We ran DFT-r2SCAN on GeSi<sub>2</sub>O<sub>6</sub> [C2/c, no. 15] and found that its mean phonon frequency (Ge) is 303 cm-1, its mean phonon frequency (Si) is 604 cm-1 and its mean phonon frequency (O) is 528 cm-1. When Ni<sub>7</sub>Si [Fm-3m, no. 225] is calculated with DFT-r2SCAN, the mean phonon frequency (Ni) is 214 cm-1 and the mean phonon frequency (Si) is 267 cm-1.